Sc6N5 (space group C2/m) was studied in r2SCAN, where its Re(ε) at 633 nm equals 3.3 and its imaginary part of the dielectric constant at a wavelength of 633 nm equals 4.7.

Within r2SCAN, C3MoWY2 (space group #8) is found to have a Re(ε) at 633 nm of 3.5 and an imaginary part of the dielectric constant at a wavelength of 633 nm of 14.

BaLaS2 (space group #166) was studied in r2SCAN+rVV10, where its Re(ε) at 633 nm equals 1.3 and its imaginary part of the dielectric constant at a wavelength of 633 nm equals 1.9.

Within r2SCAN, Fe5NiSi2 (space group #115) is found to have a Re(ε) at 633 nm of -1.1 and an imaginary part of the dielectric constant at a wavelength of 633 nm of 22.

Within r2SCAN, NiY5Zn4 (space group #123) is found to have a Re(ε) at 633 nm of 1.4 and an imaginary part of the dielectric constant at a wavelength of 633 nm of 14.

Within r2SCAN, Cu2TiSn (space group P4/mmm) is found to have a Re(ε) at 633 nm of 0.42 and an imaginary part of the dielectric constant at a wavelength of 633 nm of 14.

ordered SrAu2In1.5Al0.5 (space group #115) was studied in r2SCAN, where its Re(ε) at 633 nm equals -13 and its imaginary part of the dielectric constant at a wavelength of 633 nm equals 20.

Within r2SCAN, Y4AgZnAl2 (space group R-3m) is found to have a Re(ε) at 633 nm of 1.1 and an imaginary part of the dielectric constant at a wavelength of 633 nm of 21.

Rh2YZn (space group #123) was studied in r2SCAN, where its Re(ε) at 633 nm equals -0.12 and its imaginary part of the dielectric constant at a wavelength of 633 nm equals 19.

ordered Sr0.5Ca0.5Sn (space group #26) was studied in r2SCAN, where its Re(ε) at 633 nm equals 18 and its imaginary part of the dielectric constant at a wavelength of 633 nm equals 19.

CaHfPt2 (space group #123) was studied in r2SCAN, where its Re(ε) at 633 nm equals -5.7 and its imaginary part of the dielectric constant at a wavelength of 633 nm equals 9.4.

AgAu3Ca2Sn4 (space group #115) was studied in r2SCAN, where its Re(ε) at 633 nm equals -1.4 and its imaginary part of the dielectric constant at a wavelength of 633 nm equals 9.9.

Within r2SCAN, B3CV3 (space group #63) is found to have a Re(ε) at 633 nm of -0.03 and an imaginary part of the dielectric constant at a wavelength of 633 nm of 24.

Within r2SCAN, Al2MnPd3 (space group #123) is found to have a Re(ε) at 633 nm of -4.6 and an imaginary part of the dielectric constant at a wavelength of 633 nm of 11.

Within r2SCAN, HfIrGa2 (space group Cmcm) is found to have a Re(ε) at 633 nm of -1.1 and an imaginary part of the dielectric constant at a wavelength of 633 nm of 21.

Within r2SCAN, CaCu8Ni4 (space group #139) is found to have a Re(ε) at 633 nm of -5.9 and an imaginary part of the dielectric constant at a wavelength of 633 nm of 18.